We ran r²SCAN+D3(BJ) on Mo3ReS8 (Pmm2) and found that its volume of the unit cell (12 atoms) is 214.0 Å³.
We ran DFT-r2SCAN on Sc3Au2In (P-3m1) and found that its volume of the unit cell is 121.3 Å³ and its number of formula units Z is 1.
When In2SbF (P-6m2) is calculated with rev-vdW-DF2, the volume of the unit cell is 198.1 Å³, the number of formula units Z is 2 and the volume per atom is 24.77 Å³.
We ran rVV10 on Sn5S8Se2 (C2/m) and found that its volume of the unit cell (30 atoms) is 729.5 Å³.